## Ca$_{4}$CmO(BO$_{3}$)$_{3}$ (#8)
r2SCAN results
electron effective mass: 2.90 electron masses

## Cd$_{4}$KRbCs$_{2}$P$_{4}$ (#12)
r2SCAN results
electron effective mass: 0.08 electron masses

## GaAlAg$_{2}$Te$_{4}$ (#82)
PBEsol+D3 results
electron effective mass: 0.08 electron masses

## AuNa$_{5}$Sb$_{2}$ (#166)
r²SCAN+rVV10 results
electron effective mass: 0.50 electron masses

## CsKCa2Sb2 (P4mm)
r²SCAN+rVV10 results
electron effective mass: 0.70 electron masses

## Rb$_{2}$CaSe$_{2}$O$_{6}$ (#166)
r2SCAN results
electron effective mass: 2.30 electron masses

## Pb$_{3}$Sn$_{3}$Se$_{2}$Te$_{4}$ (#8)
AK13 results
remark: doubtful
electron effective mass: 0.21 electron masses

## AuCs$_{2}$F$_{6}$ (#139)
r2SCAN results
electron effective mass: 8.70 electron masses

## C$_{5}$H$_{8}$F$_{4}$N$_{2}$O (#15)
r²SCAN+rVV10 results
electron effective mass: 3.40 electron masses

## MgCd$_{2}$S$_{2}$Se (#44)
PBEsol results
electron effective mass: 0.15 electron masses

## GeSe$_{2}$ (#122), +0.8% (001) biaxial strain
LAK results
electron effective mass: 0.73 electron masses

## C6H6N2O2 (Pna21), at 4 GPa
PBEsol+D3(BJ) results
electron effective mass: 2.18 electron masses

## Na$_{3}$SiH$_{7}$ (#12)
r2SCAN results
electron effective mass: 0.48 electron masses

## PaFrB$_{2}$O$_{6}$ (#31)
r2SCAN results
electron effective mass: 37.00 electron masses

## AgNi$_{3}$H$_{2}$P$_{3}$O$_{12}$ (#15)
r²SCAN+U results
electron effective mass: 27.00 electron masses

## orthorhombic perovskite NaSbO$_{3}$
r2SCAN results
electron effective mass: 0.49 electron masses

## GaAl$_{2}$Ag$_{3}$Se$_{6}$ (#5)
r2SCAN results
electron effective mass: 0.14 electron masses

## AlInScN$_{3}$ (#156)
LDA results
electron effective mass: 0.51 electron masses

## Ca2AgP (P21/m)
r2SCAN results
electron effective mass: 0.32 electron masses

## NaLiSe (Cmme)
PBEsol results
electron effective mass: 0.27 electron masses

## W$_{2}$AcTlO$_{8}$ (#15)
r2SCAN results
electron effective mass: 1.70 electron masses

## BiO$_{2}$ (#15), +3% biaxial strain in (001), no Poisson relaxation
LDA results
electron effective mass: 0.78 electron masses

## CdRbP (#194)
PBEsol+D3(BJ) results
electron effective mass: 0.05 electron masses

## CaSbS$_{2}$Br (#12)
r²SCAN+rVV10 results
electron effective mass: 0.47 electron masses